Y2Cu2Se (R-3m) / Boltzmann equation in the hybrid HSE06 / share of the lattice thermal conductivity that is tunnelling between modes at 300 K by the Boltzmann equation in HSE06 5.11 % / mean width of the phonons, as a share of their frequency, at 300 K by the Boltzmann equation in HSE06 2.10 %